Computed values

When B2NP (Pmm2) is calculated with vdW-DF-C09, the conventional cell volume is 93.46 Å³ and the number of atoms in the cell is 8.
When Ga₃CuLa₂ (P6/mmm) is calculated with r²SCAN+rVV10, the cell volume V is 275.4 Å³ and the number of atoms in the cell is 12.